Computed values

| compound | space group | method | result |
|---|---|---|---|
| Ba2Au6Ga | P-3m1 | r2SCAN meta-GGA | unscreened Drude ħω_p 4.39 eV; minimum Drude plasma frequency over polarization directions 3.95 eV; energy of the lowest-lying plasmon 10.25 eV; localized surface plasmon resonance quality factor −ε1/ε2 at 633 nm 0.18; solar energy absorption of an opaque layer 39 %; luminous transmittance of a 10 nm thick film 27 % |
| LaPt5Sb | R-3 | r2SCAN meta-GGA | unscreened Drude ħω_p 1.86 eV; energy of the lowest-lying plasmon 12.64 eV; solar energy absorption of an opaque layer 40 %; luminous transmittance of a 10 nm thick film 17 %; hyperbolic bandwidth 0.00 eV; mean interband ε″ (800–2500 nm) 45 |
| Li2BaCd2Ge2 | R-3m | r2SCAN meta-GGA | unscreened Drude ħω_p 2.69 eV; minimum Drude plasma frequency over polarization directions 2.12 eV; energy of the lowest-lying plasmon 10.53 eV; solar energy absorption of an opaque layer 57 %; luminous transmittance of a 10 nm thick film 32 %; hyperbolic bandwidth 0.00 eV |
| SrAg2Sb2 | I4/mmm | r²SCAN+rVV10 | unscreened Drude ħω_p 3.56 eV; minimum Drude plasma frequency over polarization directions 3.41 eV; energy of the lowest-lying plasmon 10.82 eV; solar energy absorption of an opaque layer 55 %; luminous transmittance of a 10 nm thick film 41 %; hyperbolic bandwidth 0.00 eV |
| Ca2Pd2Al | Fdd2 | r2SCAN meta-GGA | unscreened Drude ħω_p 2.67 eV; minimum Drude plasma frequency over polarization directions 1.86 eV; energy of the lowest-lying plasmon 9.23 eV; localized surface plasmon resonance quality factor −ε1/ε2 at 633 nm 1.1; solar energy absorption of an opaque layer 34 %; luminous transmittance of a 10 nm thick film 43 % |
| Pt5Sb2 | Cmcm | r2SCAN meta-GGA | unscreened Drude ħω_p 3.54 eV; minimum Drude plasma frequency over polarization directions 2.78 eV; energy of the lowest-lying plasmon 19.12 eV; localized surface plasmon resonance quality factor −ε1/ε2 at 633 nm 0.15; solar energy absorption of an opaque layer 38 %; luminous transmittance of a 10 nm thick film 22 % |
| LaGeBi | Cmcm | r²SCAN+rVV10 | unscreened Drude ħω_p 4.74 eV; minimum Drude plasma frequency over polarization directions 1.70 eV; energy of the lowest-lying plasmon 13.88 eV; solar energy absorption of an opaque layer 42 %; luminous transmittance of a 10 nm thick film 31 %; hyperbolic bandwidth 0.61 eV |